DFT results

Crystal; Symmetry; Theory; E above hull [meV per atom]; Cohesion energy [eV/atom]; DOS at the Fermi level [per eV per atom]; Unrenormalized Sommerfeld coefficient γ0 [mJ/(mol K²)]; Calculated density [g/cm³]; Formation energy E_f calculated with spin–orbit coupling (SOC) [eV/atom]
Hf₃FeGa₃; C2/m; r²SCAN; 56; 5.08; 0.44; 7.21; 10.87; -0.466
KAuIn₃; I4mm; r²SCAN; 12; 2.60; 0.44; 5.25; 6.95; -0.309
Y₄PtAsTe₂; P2/m; r²SCAN+rVV10; 64; 5.51; 0.58; 10.96; 6.80; -1.565
Pd₅Sb; Cmmm; r²SCAN; 23; 4.13; 0.54; 7.62; 11.5; -0.287